First-principles data

Sc4CBi2 in I4/mmm by PBEsol (remark: doubtful: it relaxed to a cell whose proportions differ from the given one's by over 8%) → volume of the unit cell (Z = 2) 297.3 Å³, volume per atom 21.23 Å³
Cu2Zr2GeSiSb2 in P-4m2 by PET-OMat-S (machine-learned potential) → volume of the unit cell (8 atoms) 148.9 Å³, volume per atom 18.61 Å³